Calculated properties

KSr2Cu2I2 (space group P-6m2, no. 187) | r²SCAN | unit cell volume: 228.5 Å³ | number of formula units Z: 1 | volume per atom: 32.64 Å³
Cs2PdAgF6 (space group Fm-3m, no. 225) | PET-MAD-S 1.6 (machine-learned potential) | cell volume V: 686.7 Å³ | number of atoms in the cell: 40 | volume per atom: 17.17 Å³
Ba3Tc2O7 (space group I4/mmm) | HSE06 | conventional cell volume: 346.8 Å³ | number of formula units Z: 2
rock salt cesium iodide | PET-OMAD-S (machine-learned potential) | volume of the unit cell (8 atoms): 444.4 Å³